1. Ir4Co5 (space group I4/mmm, #139): PET-OMat-S (machine-learned potential) volume of the conventional unit cell (Z = 2) 225.1 Å³
2. Zn31SnO16S16 (space group C2): r2SCANh volume of the conventional unit cell 1970 Å³, number of atoms in the cell 128